First-principles data

| Compound | Space group | Method | Remark | Net moment [μB/formula unit] |
|---|---|---|---|---|
| MgCr$_{3}$Fe$_{2}$O$_{8}$ | Cm | PBE+U | other calculations of this phase find no net moment | 6.01 |
| BaZrCl$_{6}$ | R$\bar{3}$ | DFT-PBEsol | - | 0.00 |
| Pd$_{15}$Se$_{2}$ | Pmmm | DFT-r2SCAN | the magnetic order is undecided | 3.38 |
| MnRu | Pm$\bar{3}$m | DFT-r2SCAN | - | 3.1 |
| BaSn$_{3}$S$_{4}$ | Pm | DFT-r2SCAN | - | 0.00 |
| rock-salt NiO | - | DFT-PBE | not the ground state | 1.50 |
| Ag3In2(PO4)3 | C2/c | r2SCAN+rVV10 | - | 0.00 |
| Mo$_{19}$O$_{48}$ | P2 | r2SCAN+U | the magnetic order is undecided | 2.00 |